tetragonal Y4Ir3Pd [P4/mmm, #123] | r²SCAN | cell volume V (Z = 1) 162.1 Å³
YPd2Sb [Fm-3m] | r²SCAN | cell volume V 310.5 Å³ | number of atoms in the cell 16 | volume per atom 19.41 Å³
chalcopyrite TlCuSe2 | r²SCAN+rVV10 | cell volume V 404.0 Å³ | number of atoms in the cell 16 | volume per atom 25.25 Å³
monoclinic silver [Cm, #8] | r²SCAN+rVV10 | cell volume V (116 atoms) 2014 Å³ | volume per atom 17.36 Å³
monoclinic Mg2Cd2Se3Te [Cm, #8] | PBE | cell volume V 479.7 Å³ | number of atoms in the cell 16 | volume per atom 29.98 Å³
TaAg2 [P6422] | PBEsol | cell volume V (9 atoms) 153.0 Å³
monoclinic antimony selenobromide [P21/m, #11] | rVV10 | cell volume V (Z = 2) 186.3 Å³ | volume per atom 31.05 Å³
ScHf4Ir2Cu3Sn5 [C2] | r²SCAN | cell volume V 608.4 Å³ | number of formula units Z 2